{"compound": "ZnCdI4", "space_group": "P2221", "system": "on the lattice of ZnCdAt4", "method": "r²SCAN+D3(BJ)-ATM", "⟨ε∞⟩": 3.686, "static refractive index n(0) averaged over directions": 1.920}